Calculated properties

Compound & Symmetry & Theory & Reflectance at 450 nm [%] & Reflectance at 550 nm [%] & Reflectance at 633 nm [%] & Reflectance at 650 nm [%] \\
\hline
PdTi3S6 & R-3 & r2SCAN & 33 & 38 & 42 & 41 \\